Crystal & Space group & System & Theory & Remark & Result \\
\hline
BaGa2O(BO3)2 & R32 & - & r2SCAN & - & no 1.614; refractive index for light polarized along the c axis 1.576 \\
Au2O3 & Fdd2 & Li at an interstitial site & DD-RSH-CAM & further charges may be stable & trap level Et − Ev (+/0) 2.54 eV; trap depth Ec − Et (+/0) 0.55 eV \\
melt-quenched amorphous Hf22.1Si7.5Y4.4O65.9 & - & - & r²SCAN+rVV10 & a learned potential made the glass & harmonic heat capacity at 100 K 0.134 kJ/(kg K); harmonic heat capacity at 150 K 0.200 kJ/(kg K); harmonic heat capacity at 200 K 0.252 kJ/(kg K); harmonic heat capacity at 250 K 0.292 kJ/(kg K); harmonic heat capacity at 300 K 0.322 kJ/(kg K); harmonic heat capacity at 400 K 0.363 kJ/(kg K) \\
Ti2Ni2Pd & P4/mbm & - & r2SCAN & - & heat of formation -0.50 eV atom⁻¹ \\